DFT results

1. Cs3PdC2 (P-31m): r2SCAN total spin moment 0.00 μB per formula unit
2. CrNO<sub>4</sub> (#63): HSEsol (remark: another spin order may be lower) total spin moment 1.00 μB per formula unit
3. Li<sub>3</sub>Se<sub>4</sub>SnTl (#3): r2SCAN total spin moment 0.00 μB per formula unit
4. SrICl (P-62m): r2SCAN+rVV10 total spin moment 0.00 μB per formula unit
5. NF3 (P213): HSE06+D3 total spin moment 0.00 μB per formula unit
6. CuGeZr<sub>4</sub> (#124): r2SCAN total spin moment 0.00 μB per formula unit
7. N<sub>4</sub>Re<sub>2</sub>Zn (#194): r2SCAN total spin moment 0.00 μB per formula unit
8. C<sub>2</sub>MnO<sub>6</sub>Zn (#148): PBE (remark: other calculations of this phase find no net moment) total spin moment 5.0 μB per formula unit
9. NaLaFe2O6 (Fm-3m): r2SCAN total spin moment 7.56 μB per formula unit
10. Fe(OH)<sub>2</sub>Cl·H<sub>2</sub>O (#1): r2SCAN+rVV10 total spin moment 0.00 μB per formula unit
11. Fe<sub>9</sub>SiSn<sub>2</sub> (#71): LDA (remark: another spin order may be lower) total spin moment 15.76 μB per formula unit
12. CoBr2 (P-3m1): HSEsol (remark: in its own antiferromagnetic order) total spin moment 0.00 μB per formula unit
13. O<sub>6</sub>PdSe<sub>2</sub> (#147): r2SCAN+rVV10 total spin moment 0.00 μB per formula unit
14. FeMnNi<sub>2</sub> (#119): PBEsol (remark: not the ground state) total spin moment 2.17 μB per formula unit
15. InMnO<sub>3</sub> (#62): PBE total spin moment 3.99 μB per formula unit
16. LaN<sub>3</sub>Sc<sub>2</sub> (#6): r2SCAN total spin moment 0.00 μB per formula unit
17. CrMnS<sub>4</sub>Tl<sub>2</sub> (#70): r2SCAN+rVV10 total spin moment 0.00 μB per formula unit
18. BiGd<sub>2</sub>N (#129): PBEsol+SOC total spin moment 13.91 μB per formula unit
19. AgCl<sub>3</sub>Co (#36): r2SCAN+D3(BJ) (remark: another spin order may be lower) total spin moment 3.0 μB per formula unit
20. Al<sub>31</sub>Bi<sub>16</sub>NbSb<sub>16</sub> (#5): r2SCAN+rVV10 (remark: the magnetic order is undecided) total spin moment 2.00 μB per formula unit
21. Cr<sub>11</sub>Ge<sub>5</sub>Mn<sub>4</sub> (#166): PBE (remark: another spin order may be lower) total spin moment 19.92 μB per formula unit
22. cubic perovskite BaNbO3 (Pm-3m): PBE total spin moment 0.00 μB per formula unit
23. O<sub>9</sub>P<sub>4</sub> (#167): r2SCAN+rVV10 total spin moment 0.00 μB per formula unit
24. Mg<sub>2</sub>P<sub>2</sub>O<sub>7</sub>·2H<sub>2</sub>O (#1): r2SCAN total spin moment 0.00 μB per formula unit
25. CaPd2Au3 (P6/mmm): r2SCAN total spin moment 0.00 μB per formula unit
26. Hf5Te4 (I4/m): r2SCAN+rVV10 total spin moment 0.00 μB per formula unit
27. CrNbRuSe<sub>6</sub> (#20): r2SCAN+rVV10 (remark: the magnetic order is undecided) total spin moment 1.55 μB per formula unit
28. Au2TiIn (Fm-3m): PBEsol total spin moment 0.00 μB per formula unit
29. Cu<sub>3</sub>Pd<sub>9</sub>Rb<sub>8</sub>S<sub>16</sub> (#8): r2SCAN+rVV10 total spin moment 0.00 μB per formula unit
30. CsLuSe2 (P63/mmc): PBE total spin moment 0.00 μB per formula unit
31. ScTiW2 (P4/nmm): r2SCAN total spin moment 0.00 μB per formula unit
32. Ca<sub>3</sub>GaO<sub>12</sub>ScSi<sub>3</sub> (#206): r2SCAN+U total spin moment 0.00 μB per formula unit